First-principles data

Calculations on NdAuSb (P63/mmc, hexagonal) with r²SCAN yield an interband part of Im ε(ω) at a photon energy of 3 eV of 13 and an interband part of Im ε(ω) at a photon energy of 5 eV of 8.7. Calculations on Hf3Se4Te2 (P3m1, trigonal) with LDA yield an atomic volume of 25.1 Å³ per atom. Calculations on a-In0.78Ge0.22O1.61 with r2SCAN+rVV10 (remark: a learned potential made the glass) yield a mass per unit volume of 6.318 g/cm³, a Young modulus of 97.567 GPa, a mean coordination of the cations of 5.364, a mean nearest-neighbour bond distance of 2.090 Å and a ΔEf of -1.780 eV per atom. Calculations on electrons in the conduction band of orthorhombic calcium metagermanate perovskite with r2SCAN+SOC yield a maximum PF/τ at 300 K of 3.0 ×10¹⁰ W/(m K² s), a maximum PF/τ at 600 K of 8.4 ×10¹⁰ W/(m K² s) and a maximum PF/τ at 900 K of 15 ×10¹⁰ W/(m K² s).